Calculated properties

Q: What does DFT-r2SCAN give for Ba6Rh2Au in C2/m?
A: The energy above hull is 46 meV/atom, the cohesive energy is 3.25 eV/atom, the states at Fermi level is 0.74 per eV per atom, the unenhanced Sommerfeld coefficient is 15.66 mJ/(mol K²), the density is 5.09 g/cm³ and the formation energy with spin-orbit coupling is -0.300 eV/atom.

Task: estimate the r2SCAN+rVV10 result for InSn2Se3 in Immm.
Answer: energy above hull 76 meV/atom, cohesive energy 3.41 eV/atom, states at Fermi level 0.23 per eV per atom, unenhanced Sommerfeld coefficient 3.30 mJ/(mol K²), density 6.23 g/cm³ and formation energy with spin-orbit coupling -0.452 eV/atom